PBE+U gives Ag2 Cr1 O4 V1 [P2/c, No. 13] a volume of the conventional unit cell (16 atoms) of 204.3 Å³ and a volume per atom of 12.77 Å³.
DFT-r2SCAN gives C4 Hf1 Nb3 [Pm3̄m, No. 221] a volume of the unit cell (8 atoms) of 92.16 Å³ and a volume per atom of 11.52 Å³.
DFT-r2SCAN predicts that VWSn2 [P-3m1] has a unit-cell volume of 1928 Å³, a number of formula units Z of 20 and a volume per atom of 24.10 Å³.
PET-MAD-S 1.6 (machine-learned potential) predicts that Al1 Ga1 In1 N3 [Cm, No. 8] has a conventional cell volume (24 atoms) of 296.1 Å³.
DFT-PBEsol gives BeCl2 [P3121] a volume of the unit cell (Z = 3) of 184.4 Å³.
DFT (LDA) gives PbSnS3 [Cmcm] a unit-cell volume of 449.0 Å³ and a number of formula units Z of 4.
PET-OMAD-S (machine-learned potential) gives Rh [I4/mmm, No. 139] a unit cell volume (2 atoms) of 27.62 Å³.
DFT-PBEsol predicts that Au3 B2 [Imma, No. 74] has a unit cell volume of 278.3 Å³ and a number of formula units Z of 4.
PET-OMat-S (machine-learned potential) gives Al1 Co1 U1 [P6̄2m, No. 189] a volume of the conventional unit cell of 149.3 Å³, a number of formula units Z of 3 and a volume per atom of 16.58 Å³.
LAK gives Cu4 Li1 Rh1 [F4̄3m, No. 216] a unit cell volume of 320.0 Å³ and a number of atoms in the cell of 24.
DFT-r2SCAN gives Ca1 F2 K1 Mg5 Na1 O22 Si8 [C2, No. 5] a unit cell volume (80 atoms) of 912.8 Å³.
PET-OMat-S (machine-learned potential) gives half-Heusler TiCoSb [F-43m] a cell volume V (Z = 4) of 204.5 Å³ and a volume per atom of 17.04 Å³.